We ran PET-MAD-S 1.6 (machine-learned potential) on HfPtPdCu (I-4m2) and found that its unit-cell volume (8 atoms) is 122.0 Å³ and its volume per atom is 15.25 Å³.

We ran r²SCAN on KNa2BN2 (I4/mmm) and found that its unit-cell volume is 181.7 Å³ and its number of atoms in the cell is 12.

We ran PBE on LaPt2Si2 (I4/mmm) and found that its unit-cell volume (Z = 2) is 185.3 Å³.

We ran r2SCAN+rVV10 on BePO3F (P21) and found that its unit-cell volume is 135.2 Å³ and its number of atoms in the cell is 12.

When scandium orthoaluminate (R-3c) is calculated with r2SCAN+D3(BJ)-ATM, the unit-cell volume (hexagonal axes, 30 atoms) is 280.6 Å³.

When LiLaPbP2 (Pmmm) is calculated with PBE, the unit-cell volume is 111.0 Å³, the number of formula units Z is 1 and the volume per atom is 22.21 Å³.

We ran r2SCAN+U on Ba6La2Fe4O15 (Cc) and found that its unit-cell volume (Z = 4) is 1751 Å³ and its volume per atom is 16.21 Å³.

When NiCo (Pm-3m) is calculated with MEAM (force field), the unit-cell volume is 22.09 Å³ and the number of atoms in the cell is 2.

We ran r2SCAN+D3(BJ) on cinnabar-type mercury monoxide and found that its unit-cell volume (Z = 3) is 97.65 Å³.

When Hf3Pd12Cd (P4/mmm) is calculated with r²SCAN, the unit-cell volume is 253.3 Å³ and the number of atoms in the cell is 16.

When IrCuAl4 (C2/m) is calculated with r2SCAN+SOC, the unit-cell volume is 168.7 Å³ and the number of atoms in the cell is 12.

When K2AgPtCl6 (P21/c) is calculated with HSEsol, the unit-cell volume (20 atoms) is 495.0 Å³ and the volume per atom is 24.75 Å³.